| Formula | Space group | Method | Result |
|---|---|---|---|
| ZrAs2 | Pnma | r²SCAN+rVV10 | conventional cell volume 228.4 Å³; number of atoms in the cell 12 |
| CO2 | I-42d | MACE-MPA-0 (machine-learned potential) | volume of the conventional unit cell (12 atoms) 96.48 Å³; volume per atom 8.040 Å³ |
| BeAg2SnTe4 | #121 | PET-MAD-S 1.6 (machine-learned potential) | volume of the unit cell (16 atoms) 487.2 Å³ |
| NaLi2O3 | #155 | HSE06 | unit-cell volume (hexagonal axes, Z = 6) 370.3 Å³; volume per atom 10.29 Å³ |